Calculated properties

crystal & space group & system & theory & average bond length from Mo to its 6 closest atoms [angstrom] \\
\hline
MoWC2 & Pmc2_1, #26 & 2 + 2 superlattice & DFT (PBEsol) & 2.189 \\